Calculations on GdMg2N2 [P-3m1] with r2SCAN yield a unit cell volume of 66.75 Å³ and a number of atoms in the cell of 5.
Calculations on Cs5AgTi6Se27 [P31c] with r2SCAN+rVV10 yield a conventional cell volume (78 atoms) of 2229 Å³.
With PBEsol, we obtain for CdZn7S7Se [P3m1] a conventional cell volume of 322.8 Å³ and a number of atoms in the cell of 16.
Calculations on TaNb2WP4 [R3m] with PET-OMAD-S (machine-learned potential) yield a unit cell volume (hexagonal axes) of 381.1 Å³, a number of atoms in the cell of 24 and a volume per atom of 15.88 Å³.
Calculations on hcp Sc [P6_3/mmc] with LDA yield a unit cell volume of 45.03 Å³, a number of atoms in the cell of 2 and a volume per atom of 22.52 Å³.
Calculations on TaMoW2CN3 [P3m1] with SevenNet-l3i5 (machine-learned potential) yield a unit cell volume of 84.17 Å³ and a number of atoms in the cell of 8.
With r2SCAN, we obtain for HfPdGa [P-62c] a cell volume (18 atoms) of 306.7 Å³ and a volume per atom of 17.04 Å³.
With r2SCAN, we obtain for Cr2Mn3As3 [I4/mmm] a unit cell volume of 270.6 Å³ and a number of atoms in the cell of 16.
With r2SCAN+D4, we obtain for zinc-blende CdS [F-43m] a cell volume (8 atoms) of 200.8 Å³.
With r2SCAN, we obtain for CsCu3CdF12 [R3m] a conventional cell volume (hexagonal axes, 51 atoms) of 829.8 Å³.
Calculations on KInNbCl6 [P-31c] with r2SCAN+rVV10 yield a unit cell volume of 537.3 Å³, a number of formula units Z of 2 and a volume per atom of 29.85 Å³.
With rev-vdW-DF2, we obtain for GaAlO3 [Cmc2_1] a unit cell volume of 201.7 Å³ and a number of atoms in the cell of 20.
Calculations on KRb3Cu2Au2Cl4Br8 [P-4m2] with PBEsol yield a volume of the unit cell (20 atoms) of 577.0 Å³.
Calculations on Al3P2As [P3m1] with GFN1-xTB (tight binding) yield a unit cell volume (6 atoms) of 128.7 Å³.
With HSE06, we obtain for Ba4Pd4Te3Se [Imm2] a volume of the conventional unit cell of 681.0 Å³ and a number of formula units Z of 2.
With r2SCAN+U, we obtain for Sr2AlVO5 [Ima2] a unit cell volume (36 atoms) of 471.2 Å³.